Calculated properties

According to r2SCAN+rVV10, the (001) surface plane of monoclinic CdNaBS3 (space group Cc) has a γ_surf of 0.4 J/m2.
According to PET-OMAD-S (machine-learned potential), the (010) surface plane of orthorhombic GaInPAs (space group Pmm2) (18.3 Å film) has a γ_surf of 0.6 J/m2.
At the PBEsol level, the (100) surface of PrCoGe (space group P4/nmm) (6.1 Å film) shows a γ_surf of 1.3 J/m2.
According to r2SCAN, the (11-20) surface plane of double perovskite MgLa2GeO6 has a γ_surf of 1.2 J/m2.
At the r2SCAN+rVV10 level, the (110) surface plane of monoclinic As2SeS2 (space group P2_1/c) (As termination above Se) shows a γ_surf of 0.3 J/m2.
According to r2SCAN+rVV10, the (10-10) surface plane of hexagonal cadmium monosulfide (space group P6_3mc) (a half-occupied layer of Cd2S2 termination above CdS) has a γ_surf of 0.7 J/m2.
At the LDA level, the (010) surface of Sr2IrAuIn4 (space group Amm2) (11.2 Å film) (remark: doubtful: it includes the strain energy of another functional's geometry) shows a γ_surf of 1.2 J/m2.
According to r2SCAN, the (001) surface plane of orthorhombic dicalcium plumbide (space group Pnma) has a γ_surf of 0.7 J/m2.